rhombohedral LiPa₃Rb₃S₈ (space group R3̄m, No. 166) / r²SCAN+rVV10 / net magnetic moment 0.20 μB per atom
rhombohedral Ba₂IrO₆Ru (space group R3̄m, No. 166) / r2SCAN / net magnetic moment 0.00 μB per atom
MnNi2 (space group I41/amd) / r2SCAN (remark: the magnetic order is undecided) / net magnetic moment 1.63 μB per atom
orthorhombic Rb₂Te₃ (space group Immm, No. 71) / LDA / net magnetic moment 0.00 μB per atom
jadeite (AlNaO₆Si₂) (space group C2/c, No. 15) / r2SCAN / net magnetic moment 0.00 μB per atom
triclinic Cd₃Li₂SiTe₆ (space group P1, No. 1) / r2SCAN / net magnetic moment 0.00 μB per atom
rhombohedral MgO₆Pt₃ (space group R3, No. 146) / HSE06 (remark: the magnetic order is undecided) / net magnetic moment 0.00 μB per atom
monoclinic PdSc₆Zn₃ (space group P2₁/m, No. 11) / r2SCAN / net magnetic moment 0.10 μB per atom
Pt10CuNi (space group Imm2) / PBEsol / net magnetic moment 0.17 μB per atom
orthorhombic BaSe₄V (space group Pna2₁, No. 33) / r2SCAN (remark: the magnetic order is undecided) / net magnetic moment 0.00 μB per atom
tetragonal Cr₃GeN (space group P4̄m2, No. 115) / r2SCAN / net magnetic moment 0.00 μB per atom
tetragonal diplatinum silicide (space group I4/mmm, No. 139) / PBEsol / net magnetic moment 0.00 μB per atom
Al4Si (space group I4/m) / r2SCAN / net magnetic moment 0.00 μB per atom
monoclinic CuNiRh₆ (space group C2/m, No. 12) / PBEsol / net magnetic moment 0.14 μB per atom
trigonal Ba₃Mn₂O₉Sc (space group P3̄m1, No. 164) / r2SCAN / net magnetic moment 0.00 μB per atom
triclinic C₆H₁₄Cl₂FeNO₅ (space group P1̄, No. 2) / r²SCAN+rVV10 / net magnetic moment 0.00 μB per atom
trigonal Pt₂S₃Se₃V (space group P3m1, No. 156) / rVV10+SOC / net magnetic moment 0.13 μB per atom
orthorhombic B₂Fe₅ (space group Cmmm, No. 65) / r²SCAN+rVV10 / net magnetic moment 1.73 μB per atom
Sr2MnGe2OS6 (space group P-421m) / r2SCAN / net magnetic moment 0.00 μB per atom
monoclinic S₃Zr₂ (space group C2/m, No. 12) / PBEsol / net magnetic moment 0.00 μB per atom
tetragonal PdTi₂Zn (space group I4/mmm, No. 139) / r2SCAN / net magnetic moment 0.00 μB per atom
hexagonal FeNi₂Y (space group P6₃/mmc, No. 194) / r2SCAN / net magnetic moment 0.00 μB per atom
monoclinic LiMnNaS₂ (space group Cm, No. 8) / r²SCAN+rVV10 / net magnetic moment 0.00 μB per atom
trigonal PtS₆VZr (space group P3m1, No. 156), on the lattice of HfZrPtS6 / rVV10 / net magnetic moment 0.12 μB per atom
rhombohedral O₅SeZr₃ (space group R3̄m, No. 166) / r²SCAN+rVV10 / net magnetic moment 0.00 μB per atom
monoclinic ordered Ni₄Sn₀.₅Ge₀.₅ (space group C2/m, No. 12), on the lattice of Pd8SnGe / rVV10 / net magnetic moment 0.15 μB per atom
rhombohedral As₂SrTh (space group R3̄m, No. 166) / r²SCAN+rVV10 / net magnetic moment 0.00 μB per atom
rhombohedral Cu₃GeIn₆Te₁₃Tl (space group R3, No. 146) / r²SCAN+rVV10 / net magnetic moment 0.00 μB per atom
Mn2Sb2O7 (space group P3121) / r²SCAN+U (remark: the magnetic order is undecided) / net magnetic moment 0.00 μB per atom
monoclinic CuTe₄V₂ (space group C2/m, No. 12) / r²SCAN+rVV10 / net magnetic moment 0.55 μB per atom
monoclinic Bi₂BrS₄Sb (space group C2/m, No. 12) / r²SCAN+rVV10 / net magnetic moment 0.00 μB per atom
In2Cr2O7 (space group Cc) / r2SCAN / net magnetic moment 0.36 μB per atom